Calculated properties

rhombohedral Hg by HSEsol -> calculated VBM–CBM gap 0.0 eV [experimental value: band gap = 0 eV (solid, a metal, no gap)]
half-Heusler TiNiGe (F-43m) by AM05 -> formation energy per atom -0.7 eV atom⁻¹